Simulation summary

At the GGA-PBE level, orthorhombic MnC2O5 in Fdd2 shows a unit cell volume of 1363 Å³, a number of formula units Z of 8 and a volume per atom of 21.29 Å³. According to GGA-PBEsol, monoclinic MnB3 in C2/m has a unit cell volume (16 atoms) of 115.8 Å³.